CHGNet 0.3.0+D3(BJ) (machine-learned potential) predicts that BiS₂ [#12] has a conventional cell volume (24 atoms) of 532.4 Å³.